Computed values

orthorhombic NaVF3 (space group Imma) was studied in r²SCAN, where its cell volume (Z = 4) equals 253.3 Å³.
tetragonal Sn3C2Ge (space group I-4m2) was studied in r²SCAN, where its cell volume equals 238.1 Å³ and its number of formula units Z equals 2.
Within r²SCAN, tetragonal Pd8Ge (space group I4/mmm) is found to have a cell volume of 266.6 Å³ and a number of atoms in the cell of 18.
tetragonal Ta5Ge3 (space group I4/mcm) was studied in r²SCAN, where its cell volume (32 atoms) equals 527.7 Å³ and its volume per atom equals 16.49 Å³.